Computed values

[r2SCAN] Ba5Ga2Ge7 (space group C2/m): (ρλ)_max (worst transport axis) = 84.0 ×10⁻¹⁶ Ω m²